DFT results

At the r²SCAN+rVV10+SOC level, SeTeZn2 in P4mm shows an energy of mixing from ZnTe and ZnSe in the P4/nmm structure of 12.70 meV/atom.